When KLiPaTe3 (Cmcm) is calculated with r2SCAN+rVV10 shifted to the HSE06 gap, the theoretical onset–gap separation (E_onset − E_gap) is 0.30 eV, the absorption threshold for vertical transitions at α = 10 μm⁻¹ is 3.70 eV, the direct absorption coefficient at 589 nm is 0.00 per μm and the limiting efficiency of a 0.5-micrometre-thick solar cell based on the direct absorption spectrum is 7.6 %. We ran r2SCAN shifted to the HSE06 gap on Ag2Sc2PaS6 (C2/m) and found that its theoretical onset–gap separation (E_onset − E_gap) is 0.06 eV, its absorption threshold for vertical transitions at α = 10 μm⁻¹ is 1.68 eV, its direct absorption coefficient at 589 nm is 3.1 per μm and its limiting efficiency of a 0.5-micrometre-thick solar cell based on the direct absorption spectrum is 27.2 %.